DFT results

HSE06 with spin–orbit coupling run on C12H8FeN10 (space group C2/m), hole carriers finished: thermoelectric power at 300 K and a carrier density of 1e+18 cm⁻³ = 729 μV/K, thermoelectric power at 300 K and a carrier density of 1e+19 cm⁻³ = 531 μV/K, thermoelectric power at 300 K and a carrier density of 1e+20 cm⁻³ = 332 μV/K, thermoelectric power at 300 K and a carrier density of 1e+21 cm⁻³ = 132 μV/K
r2SCAN with spin–orbit coupling run on Sn4TeSe2S (space group P2/m), hole carriers (remark: The undoped crystal's own electrons and holes change the coefficient by 10 μV/K or more up to 10¹⁹ per cm³ at 300 K, up to 10²⁰ at 600 K and up to 10²⁰ at 900 K, and the second set's often at heavier doping and lower temperature too. Those values, of which some even have their sign reversed, hang on the overlap, and on giving electrons and holes the same relaxation time. r2SCAN can close a real gap. HSE06 gives these bands no gap) finished: thermoelectric power at 300 K and a carrier density of 1e+18 cm⁻³ = -49 μV/K, thermoelectric power at 300 K and a carrier density of 1e+19 cm⁻³ = -40 μV/K, thermoelectric power at 300 K and a carrier density of 1e+20 cm⁻³ = 48 μV/K, thermoelectric power at 300 K and a carrier density of 1e+21 cm⁻³ = 46 μV/K
r2SCAN with spin–orbit coupling run on C3H4LiN7O (space group P-1), holes finished: thermoelectric power at 300 K and a carrier density of 1e+18 cm⁻³ = 734 μV/K, thermoelectric power at 300 K and a carrier density of 1e+19 cm⁻³ = 536 μV/K, thermoelectric power at 300 K and a carrier density of 1e+20 cm⁻³ = 336 μV/K, thermoelectric power at 300 K and a carrier density of 1e+21 cm⁻³ = 130 μV/K
HSE06 with spin–orbit coupling run on Sn2ZrBa3O9 (space group P-3m1), electron transport finished: thermoelectric power at 300 K and a carrier density of 1e+18 cm⁻³ = -357 μV/K, thermoelectric power at 300 K and a carrier density of 1e+19 cm⁻³ = -172 μV/K, thermoelectric power at 300 K and a carrier density of 1e+20 cm⁻³ = -49 μV/K
HSE06 with spin–orbit coupling run on VZnAgO4 (space group I-4), electron transport finished: thermoelectric power at 300 K and a carrier density of 1e+18 cm⁻³ = -551 μV/K, thermoelectric power at 300 K and a carrier density of 1e+19 cm⁻³ = -354 μV/K, thermoelectric power at 300 K and a carrier density of 1e+20 cm⁻³ = -171 μV/K, thermoelectric power at 300 K and a carrier density of 1e+21 cm⁻³ = -61 μV/K
HSE06 with spin–orbit coupling run on Mg2SiO4 (space group Cmc21), electrons finished: thermoelectric power at 300 K and a carrier density of 1e+18 cm⁻³ = -369 μV/K, thermoelectric power at 300 K and a carrier density of 1e+19 cm⁻³ = -182 μV/K, thermoelectric power at 300 K and a carrier density of 1e+20 cm⁻³ = -53 μV/K
r2SCAN with spin–orbit coupling run on LaBN2 (space group P-1), electron transport finished: thermoelectric power at 300 K and a carrier density of 1e+18 cm⁻³ = -592 μV/K, thermoelectric power at 300 K and a carrier density of 1e+19 cm⁻³ = -395 μV/K, thermoelectric power at 300 K and a carrier density of 1e+20 cm⁻³ = -205 μV/K, thermoelectric power at 300 K and a carrier density of 1e+21 cm⁻³ = -66 μV/K
HSE06 with spin–orbit coupling run on LiP5 (space group Pna2_1), hole carriers finished: thermoelectric power at 300 K and a carrier density of 1e+18 cm⁻³ = 559 μV/K, thermoelectric power at 300 K and a carrier density of 1e+19 cm⁻³ = 363 μV/K, thermoelectric power at 300 K and a carrier density of 1e+20 cm⁻³ = 177 μV/K, thermoelectric power at 300 K and a carrier density of 1e+21 cm⁻³ = 49 μV/K
r2SCAN with spin–orbit coupling run on Be4TeO7 (space group F-43m), electrons finished: thermoelectric power at 300 K and a carrier density of 1e+18 cm⁻³ = -356 μV/K, thermoelectric power at 300 K and a carrier density of 1e+19 cm⁻³ = -170 μV/K, thermoelectric power at 300 K and a carrier density of 1e+20 cm⁻³ = -49 μV/K
r2SCAN with spin–orbit coupling run on MgAgAs-type PdErSb, hole carriers (remark: The undoped crystal's own electrons and holes change the coefficient by 10 μV/K or more up to 10¹⁸ per cm³ at 300 K, up to 10¹⁹ at 600 K and up to 10²⁰ at 900 K, and the second set's often at heavier doping and lower temperature too. Those values hang on the gap, and on giving electrons and holes the same relaxation time. In the DFT code and without spin-orbit coupling, HSE06 gives these bands a gap of 0.43 eV) finished: thermoelectric power at 300 K and a carrier density of 1e+18 cm⁻³ = 305 μV/K, thermoelectric power at 300 K and a carrier density of 1e+19 cm⁻³ = 188 μV/K, thermoelectric power at 300 K and a carrier density of 1e+20 cm⁻³ = 66 μV/K
HSE06 with spin–orbit coupling run on CsZn2BO3Cl2 (space group R32), electron transport finished: thermoelectric power at 300 K and a carrier density of 1e+18 cm⁻³ = -398 μV/K, thermoelectric power at 300 K and a carrier density of 1e+19 cm⁻³ = -208 μV/K, thermoelectric power at 300 K and a carrier density of 1e+20 cm⁻³ = -66 μV/K
r2SCAN with spin–orbit coupling run on skutterudite iridium triphosphide, electron transport (remark: The undoped crystal's own electrons and holes change the coefficient by 10 μV/K or more up to 10¹⁹ per cm³ at 600 K and up to 10²⁰ at 900 K, and the second set's often at heavier doping and lower temperature too. Those values, of which some even have their sign reversed, hang on the gap, and on giving electrons and holes the same relaxation time. r2SCAN usually makes a gap too narrow. HSE06 gives these bands a gap of 0.78 eV) finished: thermoelectric power at 300 K and a carrier density of 1e+18 cm⁻³ = -643 μV/K, thermoelectric power at 300 K and a carrier density of 1e+19 cm⁻³ = -447 μV/K, thermoelectric power at 300 K and a carrier density of 1e+20 cm⁻³ = -253 μV/K, thermoelectric power at 300 K and a carrier density of 1e+21 cm⁻³ = -81 μV/K
HSE06 with spin–orbit coupling run on Al6Cd4O12Te (space group I-43m), electron transport finished: thermoelectric power at 300 K and a carrier density of 1e+18 cm⁻³ = -361 μV/K, thermoelectric power at 300 K and a carrier density of 1e+19 cm⁻³ = -175 μV/K, thermoelectric power at 300 K and a carrier density of 1e+20 cm⁻³ = -50 μV/K
HSE06 with spin–orbit coupling run on CdAlBiTe (space group R3m), holes finished: thermoelectric power at 300 K and a carrier density of 1e+18 cm⁻³ = 225 μV/K, thermoelectric power at 300 K and a carrier density of 1e+19 cm⁻³ = 99 μV/K, thermoelectric power at 300 K and a carrier density of 1e+20 cm⁻³ = 54 μV/K
r2SCAN with spin–orbit coupling run on PrCuSn (space group P63/mmc), electrons (remark: The undoped crystal's own electrons and holes change the coefficient by 10 μV/K or more up to 10²¹ per cm³ at 300 K, up to 10²¹ at 600 K and up to 10²¹ at 900 K, and the second set's often at heavier doping and lower temperature too. Those values hang on the overlap, and on giving electrons and holes the same relaxation time. r2SCAN can close a real gap. In the DFT code and without spin-orbit coupling, HSE06 gives these bands no gap) finished: thermoelectric power at 300 K and a carrier density of 1e+18 cm⁻³ = -6 μV/K, thermoelectric power at 300 K and a carrier density of 1e+19 cm⁻³ = -6 μV/K, thermoelectric power at 300 K and a carrier density of 1e+20 cm⁻³ = -6 μV/K, thermoelectric power at 300 K and a carrier density of 1e+21 cm⁻³ = -8 μV/K
HSE06 with spin–orbit coupling run on P-gold monobromide, electron transport finished: thermoelectric power at 300 K and a carrier density of 1e+18 cm⁻³ = -466 μV/K, thermoelectric power at 300 K and a carrier density of 1e+19 cm⁻³ = -274 μV/K, thermoelectric power at 300 K and a carrier density of 1e+20 cm⁻³ = -132 μV/K, thermoelectric power at 300 K and a carrier density of 1e+21 cm⁻³ = -72 μV/K
HSE06 with spin–orbit coupling run on YZn3N3 (space group P63/mmc), holes finished: thermoelectric power at 300 K and a carrier density of 1e+18 cm⁻³ = 551 μV/K, thermoelectric power at 300 K and a carrier density of 1e+19 cm⁻³ = 356 μV/K, thermoelectric power at 300 K and a carrier density of 1e+20 cm⁻³ = 175 μV/K, thermoelectric power at 300 K and a carrier density of 1e+21 cm⁻³ = 41 μV/K
HSE06 with spin–orbit coupling run on strontium magnesium molybdenum oxide (space group I4/m), electron transport finished: thermoelectric power at 300 K and a carrier density of 1e+18 cm⁻³ = -629 μV/K, thermoelectric power at 300 K and a carrier density of 1e+19 cm⁻³ = -432 μV/K, thermoelectric power at 300 K and a carrier density of 1e+20 cm⁻³ = -242 μV/K, thermoelectric power at 300 K and a carrier density of 1e+21 cm⁻³ = -98 μV/K
HSE06 with spin–orbit coupling run on Ga2Te2S (space group Imm2), holes finished: thermoelectric power at 300 K and a carrier density of 1e+18 cm⁻³ = 433 μV/K, thermoelectric power at 300 K and a carrier density of 1e+19 cm⁻³ = 250 μV/K, thermoelectric power at 300 K and a carrier density of 1e+20 cm⁻³ = 128 μV/K, thermoelectric power at 300 K and a carrier density of 1e+21 cm⁻³ = 53 μV/K
HSE06 with spin–orbit coupling run on Ta3LaSr3O12 (space group R3m), electron transport finished: thermoelectric power at 300 K and a carrier density of 1e+18 cm⁻³ = -530 μV/K, thermoelectric power at 300 K and a carrier density of 1e+19 cm⁻³ = -336 μV/K, thermoelectric power at 300 K and a carrier density of 1e+20 cm⁻³ = -171 μV/K, thermoelectric power at 300 K and a carrier density of 1e+21 cm⁻³ = -66 μV/K
r2SCAN with spin–orbit coupling run on magnesium hexafluorostannate (space group R-3), electron transport finished: thermoelectric power at 300 K and a carrier density of 1e+18 cm⁻³ = -441 μV/K, thermoelectric power at 300 K and a carrier density of 1e+19 cm⁻³ = -248 μV/K, thermoelectric power at 300 K and a carrier density of 1e+20 cm⁻³ = -89 μV/K, thermoelectric power at 300 K and a carrier density of 1e+21 cm⁻³ = -21 μV/K
HSE06 with spin–orbit coupling run on Ca3AsCl3 (space group Pm-3m), electron transport finished: thermoelectric power at 300 K and a carrier density of 1e+18 cm⁻³ = -526 μV/K, thermoelectric power at 300 K and a carrier density of 1e+19 cm⁻³ = -329 μV/K, thermoelectric power at 300 K and a carrier density of 1e+20 cm⁻³ = -149 μV/K, thermoelectric power at 300 K and a carrier density of 1e+21 cm⁻³ = -44 μV/K
r2SCAN with spin–orbit coupling run on Ta3InO9 (space group P2_1/m), electron transport finished: thermoelectric power at 300 K and a carrier density of 1e+18 cm⁻³ = -506 μV/K, thermoelectric power at 300 K and a carrier density of 1e+19 cm⁻³ = -310 μV/K, thermoelectric power at 300 K and a carrier density of 1e+20 cm⁻³ = -136 μV/K, thermoelectric power at 300 K and a carrier density of 1e+21 cm⁻³ = -52 μV/K
HSE06 with spin–orbit coupling run on Ba2MgBiSb (space group Cmc21), electrons finished: thermoelectric power at 300 K and a carrier density of 1e+18 cm⁻³ = -393 μV/K, thermoelectric power at 300 K and a carrier density of 1e+19 cm⁻³ = -205 μV/K, thermoelectric power at 300 K and a carrier density of 1e+20 cm⁻³ = -70 μV/K, thermoelectric power at 300 K and a carrier density of 1e+21 cm⁻³ = -28 μV/K
r2SCAN with spin–orbit coupling run on AuLaBaSe2S (space group Cmcm), electron transport finished: thermoelectric power at 300 K and a carrier density of 1e+18 cm⁻³ = -515 μV/K, thermoelectric power at 300 K and a carrier density of 1e+19 cm⁻³ = -321 μV/K, thermoelectric power at 300 K and a carrier density of 1e+20 cm⁻³ = -149 μV/K, thermoelectric power at 300 K and a carrier density of 1e+21 cm⁻³ = -38 μV/K
HSE06 with spin–orbit coupling run on Al2BaTe4 (space group P4/nbm), hole carriers finished: thermoelectric power at 300 K and a carrier density of 1e+18 cm⁻³ = 472 μV/K, thermoelectric power at 300 K and a carrier density of 1e+19 cm⁻³ = 284 μV/K, thermoelectric power at 300 K and a carrier density of 1e+20 cm⁻³ = 142 μV/K
r2SCAN with spin–orbit coupling run on BaAgSF (space group P4/nmm), holes finished: thermoelectric power at 300 K and a carrier density of 1e+18 cm⁻³ = 633 μV/K, thermoelectric power at 300 K and a carrier density of 1e+19 cm⁻³ = 434 μV/K, thermoelectric power at 300 K and a carrier density of 1e+20 cm⁻³ = 237 μV/K, thermoelectric power at 300 K and a carrier density of 1e+21 cm⁻³ = 60 μV/K
HSE06 with spin–orbit coupling run on Ca2Ba2Sb2O (space group I4/mmm), hole carriers finished: thermoelectric power at 300 K and a carrier density of 1e+18 cm⁻³ = 361 μV/K, thermoelectric power at 300 K and a carrier density of 1e+19 cm⁻³ = 177 μV/K, thermoelectric power at 300 K and a carrier density of 1e+20 cm⁻³ = 52 μV/K
HSE06 with spin–orbit coupling run on PbGaO4B (space group Pnma), electron transport finished: thermoelectric power at 300 K and a carrier density of 1e+18 cm⁻³ = -624 μV/K, thermoelectric power at 300 K and a carrier density of 1e+19 cm⁻³ = -426 μV/K, thermoelectric power at 300 K and a carrier density of 1e+20 cm⁻³ = -233 μV/K, thermoelectric power at 300 K and a carrier density of 1e+21 cm⁻³ = -68 μV/K
HSE06 with spin–orbit coupling run on Hf3CeO8 (space group P1), hole carriers finished: thermoelectric power at 300 K and a carrier density of 1e+18 cm⁻³ = 642 μV/K, thermoelectric power at 300 K and a carrier density of 1e+19 cm⁻³ = 445 μV/K, thermoelectric power at 300 K and a carrier density of 1e+20 cm⁻³ = 254 μV/K, thermoelectric power at 300 K and a carrier density of 1e+21 cm⁻³ = 106 μV/K
HSE06 with spin–orbit coupling run on MoLaN3 (space group R3c), hole carriers finished: thermoelectric power at 300 K and a carrier density of 1e+18 cm⁻³ = 616 μV/K, thermoelectric power at 300 K and a carrier density of 1e+19 cm⁻³ = 418 μV/K, thermoelectric power at 300 K and a carrier density of 1e+20 cm⁻³ = 226 μV/K, thermoelectric power at 300 K and a carrier density of 1e+21 cm⁻³ = 81 μV/K
r2SCAN with spin–orbit coupling run on sodium aurate (space group Cmcm), electron transport finished: thermoelectric power at 300 K and a carrier density of 1e+18 cm⁻³ = -562 μV/K, thermoelectric power at 300 K and a carrier density of 1e+19 cm⁻³ = -365 μV/K, thermoelectric power at 300 K and a carrier density of 1e+20 cm⁻³ = -179 μV/K, thermoelectric power at 300 K and a carrier density of 1e+21 cm⁻³ = -55 μV/K